Calculated properties

Formula & Symmetry & Case & Functional & Seebeck coefficient at 900 K and a carrier concentration of 1e+18 cm⁻³ [uV/K] & Seebeck coefficient at 900 K and a carrier concentration of 1e+19 cm⁻³ [uV/K] & Seebeck coefficient at 900 K and a carrier concentration of 1e+20 cm⁻³ [uV/K] & Seebeck coefficient at 900 K and a carrier concentration of 1e+21 cm⁻³ [uV/K] \\
\hline
monoclinic ZrO2 & P21/c & holes & r2SCAN+SOC & 792 & 594 & 395 & 199 \\